formula	theory	remark	electron barrier [eV]	hole barrier [eV]
titanium nitride (100) [Fm-3m] on indium antimonide (100) [F-43m]	r2SCAN+rVV10 with HSE06 band edges	this method failed a lab check: a barrier's change between two metals on one substrate	-0.190	0.407